Simulation summary

## CaMgBiF (P4/nmm)
r²SCAN results
unit cell volume: 179.0 Å³
number of formula units Z: 2
volume per atom: 22.38 Å³

## Mg5ZnS2Se2Te2 (P1)
PET-OMAD-S (machine-learned potential) results
unit cell volume (12 atoms): 314.9 Å³